First-principles data

compound & space group & functional & result \\
\hline
rhombohedral NaNdO₂ & No. 166 & MACE-MPA-0 (machine-learned potential) & unit-cell volume (hexagonal axes) 191.2 Å³; number of atoms in the cell 12; volume per atom 15.93 Å³ \\
tetragonal KPdSn₃ & No. 107 & r2SCAN & unit-cell volume 270.4 Å³; number of formula units Z 2; volume per atom 27.04 Å³ \\
layered hexagonal MgMoN₂ & - & PBEsol & unit-cell volume 76.46 Å³; number of formula units Z 2 \\
RbBiMgSe3 & P21/m & r2SCAN+rVV10 & unit-cell volume (Z = 2) 383.8 Å³ \\
hexagonal SrCuP & No. 194 & rev-vdW-DF2 & unit-cell volume 125.3 Å³; number of atoms in the cell 6 \\
orthorhombic CsGdCdSe₃ & No. 63 & PBE0 & unit-cell volume 788.9 Å³; number of atoms in the cell 24 \\
monoclinic KRuSe₂ & No. 15 & r2SCAN & unit-cell volume 436.6 Å³; number of formula units Z 4 \\
monoclinic Ba₂SrTi₃O₉ & No. 8 & SevenNet-l3i5 (machine-learned potential) & unit-cell volume (30 atoms) 394.6 Å³ \\